We ran r2SCAN, at 300 K with vibrations on hexagonal rhenium diboride [P6_3/mmc, hexagonal] and found that its volume of the conventional unit cell is 54.90 Å³ and its number of atoms in the cell is 6.
When YCo2Zn [R3m, rhombohedral] is calculated with HISS (remark: doubtful: it relaxed to a cell whose proportions differ from the given one's by over 8%), the volume of the conventional unit cell (hexagonal axes) is 219.5 Å³, the number of atoms in the cell is 12 and the volume per atom is 18.29 Å³.
When Sr3Al3Si2SbO14 [P321, trigonal] is calculated with r2SCAN meta-GGA, the volume of the conventional unit cell is 293.6 Å³ and the number of formula units Z is 1.
When MoGe [P4/nmm] is calculated with r2SCAN meta-GGA, the volume of the conventional unit cell (Z = 2) is 60.50 Å³.
When Ba2NbN3 [C2/c] is calculated with r2SCAN meta-GGA, the volume of the conventional unit cell is 968.6 Å³ and the number of formula units Z is 8.
When Fe3AuN [Pm-3m, cubic] is calculated with OFR2, the volume of the conventional unit cell (5 atoms) is 56.96 Å³.
We ran PBEsol+U on CeTeCl [P4/nmm, tetragonal] and found that its volume of the conventional unit cell is 161.6 Å³ and its number of formula units Z is 2.
When BaCuSbTe3 [P2_1/m, monoclinic] is calculated with r2SCAN meta-GGA, the volume of the conventional unit cell (12 atoms) is 396.7 Å³.